First-principles data

| Formula | Symmetry | System | Functional | Remark | Result |
|---|---|---|---|---|---|
| Y₂Pd₄CuP₃ | P-4m2, No. 115 | - | r2SCAN meta-GGA | - | formation energy -0.91 eV/atom |
| V₄Rh₅In | P4/mmm, No. 123 | - | r2SCAN meta-GGA | - | ρλ product along the least favorable axis 18.9 ×10⁻¹⁶ Ω m² |
| Mg₂Zn₃SeS₄ | I-4m2, No. 119 | electron transport | HSE06 + spin-orbit coupling | - | thermoelectric power (TEP) at 300 K with doping of 1e+18 per cubic centimetre -299 uV/K; thermoelectric power (TEP) at 300 K with doping of 1e+19 per cubic centimetre -125 uV/K; thermoelectric power (TEP) at 300 K with doping of 1e+20 per cubic centimetre -33 uV/K |
| amorphous In80Zn11Al9 oxide | - | - | r²SCAN with HSE06's shift | a learned potential made the glass | RI at 633 nm 2.106 |
| BaMgNiH₄ | P2₁3, No. 198 | - | r2SCAN meta-GGA | - | B/G ratio 1.67; longitudinal wave velocity 4.66 km s⁻¹; transverse acoustic velocity 2.69 km s⁻¹; Debye-averaged speed of sound 2.99 km s⁻¹; T_D 380 K; minimum lattice thermal conductivity κ_min 1.0 W/(m K) |
| NiZnBi | P2₁/m, No. 11 | - | r2SCAN meta-GGA | - | width of the hyperbolic region 0.00 eV; avg. Im ε_inter for λ from 800 to 2500 nm 47 |
| CrNbVO₆ | P312, No. 149 | - | r²SCANh | - | calculated band gap E_g 1.93 eV |
| Sc5Pt2As | I4/mcm | - | r2SCAN meta-GGA | - | distance between the nearest scandium and platinum atoms 2.68 Å; distance between the nearest scandium and arsenic atoms 2.95 Å |
| Ca₂LaGaS₅ | P2₁/m, No. 11 | - | r2SCAN meta-GGA | - | formation energy -1.93 eV/atom |
| Ti2VZnC | P4/mmm | - | r2SCAN meta-GGA | With all its spins parallel, the crystal lies 5.6 meV per spin above this order in r2SCAN, which is far more than in the model. So its spins don't follow the model, and none of these values can be relied on | Curie–Weiss θ 162 K |
| Tl₂CrU₂S₆ | C2/m, No. 12 | - | r²SCAN+rVV10 | - | local magnetic moment on Cr 2.94 Bohr magnetons; local magnetic moment on U 2.17 Bohr magnetons |
| Pm₂SeO₆ | P2₁/c, No. 14 | - | r2SCAN meta-GGA | 4f moments left out | net magnetic moment μ 0.00 μ_B/atom |